First-principles data

We ran r2SCAN on Pt5O8 in F-43m, #216 and found that its unit cell volume is 698.4 Å³ and its number of formula units Z is 4.

When Ni3Zr2Si in P6_3/mmc, #194 is calculated with r2SCAN, the volume of the conventional unit cell is 167.8 Å³ and the number of atoms in the cell is 12.

We ran LDA+SOC on GaP and found that its volume of the unit cell is 157.1 Å³ and its number of atoms in the cell is 8.

We ran r²SCAN-L on Sc2GeSe in R-3m, #166 and found that its volume of the unit cell (hexagonal axes, Z = 3) is 250.3 Å³.